Y2Pd2Si3 (space group Cmcm) by DFT (r2SCAN) -> formation energy relative to the convex hull 30 meV/atom, cohesive energy 5.31 eV/atom, total density of states (TDOS) at E<sub>F</sub> 0.42 per eV per atom, unrenormalised electronic heat capacity coefficient 7.00 mJ/(mol K²), volumetric mass density 6.25 g/cc